amorphous Si41Mg31Al28 oxide
functional: r²SCAN+rVV10
remark: a learned potential made the glass
κ$_{min}$ (Cahill-Pohl, 300 K): 1.2 W/m·K
high-temperature limit of the Cahill-Pohl minimum thermal conductivity: 1.5 W/m·K
v$_L$: 6.81 km s⁻¹
S-wave velocity: 3.83 km s⁻¹

rock-salt scandium(III) nitride (space group Fm$\bar{3}$m)
functional: PET-OMAD-S (machine-learned potential)
Voigt–Reuss–Hill shear modulus: 164.0 GPa
isotropic Young's modulus in the Voigt–Reuss–Hill (VRH) scheme: 383.8 GPa
elastic constant C$_{11}$: 408.9 GPa
elastic constant C$_{12}$: 86.37 GPa
elastic constant C$_{44}$: 165.8 GPa
polycrystalline Poisson's ratio ν (Hill average): 0.170